Calculated properties

crystal, symmetry, method, remark, result
HfTaAs, Pnma, r²SCAN, -, cell volume V 213.5 Å³; number of atoms in the cell 12; volume per atom 17.79 Å³
FeCo4Ga, C2/m, PBEsol, -, unit cell volume 132.1 Å³; number of atoms in the cell 12
divanadium hydride, P42/mnm, r²SCAN, -, volume of the unit cell (Z = 2) 57.60 Å³
MgZnHf2O6, R3, LDA, -, cell volume (hexagonal axes) 331.4 Å³; number of atoms in the cell 30
ScPtIn, P-62m, HISS+SOC, -, cell volume V (9 atoms) 172.6 Å³; volume per atom 19.18 Å³
rock-salt vanadium mononitride, Fm-3m, r2SCAN-L, -, volume of the unit cell 71.20 Å³; number of formula units Z 4
SiC3, Cm, PBEsol, -, cell volume 134.1 Å³; number of formula units Z 4
Zn2OCl2, Fddd, PBEsol, -, unit-cell volume (40 atoms) 665.8 Å³
Ta3Mo5, Pmmm, EAM (force field), -, unit-cell volume (Z = 1) 131.0 Å³
NbMo14Al, Cmmm, r²SCAN, -, unit cell volume 502.4 Å³; number of atoms in the cell 32; volume per atom 15.70 Å³
Ta2Cr3NbC6, Pmmm, PBEsol, -, cell volume V 119.9 Å³; number of formula units Z 1; volume per atom 9.990 Å³
N2BrCl, Imma, r2SCAN+D4, -, cell volume V 467.2 Å³; number of formula units Z 4
InGaPAs, P-4m2, PET-OMat-S (machine-learned potential), -, unit cell volume 200.5 Å³; number of atoms in the cell 8; volume per atom 25.06 Å³
Nb4InAlC2, P-6m2, r²SCAN, -, unit cell volume 121.5 Å³; number of atoms in the cell 8; volume per atom 15.19 Å³
Y3Ir2Ga9, Immm, r²SCAN, -, cell volume V 493.1 Å³; number of atoms in the cell 28
Pt2Ge3Se5, R-3m, PET-MAD-S 1.6 (machine-learned potential), -, volume of the conventional unit cell (hexagonal axes) 597.3 Å³; number of formula units Z 3
GaAlBAs3, Cm, PBEsol, -, unit-cell volume 232.3 Å³; number of formula units Z 2
V4MoWNi2, Cmmm, HSE12, "doubtful: the cells may be in different spin or electronic states, so their differences needn't come from the stated change", unit cell volume 208.7 Å³; number of formula units Z 2; volume per atom 13.04 Å³
CsNaMnH6, F-43m, WC, -, volume of the unit cell (Z = 4) 571.7 Å³
fluorite titania, -, PET-OMat-S (machine-learned potential), -, cell volume V 113.2 Å³; number of atoms in the cell 12; volume per atom 9.430 Å³
YGaN2, P4/mmm, r²SCAN, -, unit cell volume 50.43 Å³; number of formula units Z 1
Ba2SrPt7B2, R-3m, r²SCAN, -, "cell volume V (hexagonal axes, Z = 3) 653.0 Å³; volume per atom 18.14 Å³"
Pb4SeTe3, P4/mmm, GFN1-xTB (tight binding), -, conventional cell volume (8 atoms) 233.7 Å³
Cs2LiYI6, Fm-3m, HSE06, -, volume of the unit cell 1743 Å³; number of formula units Z 4; volume per atom 43.57 Å³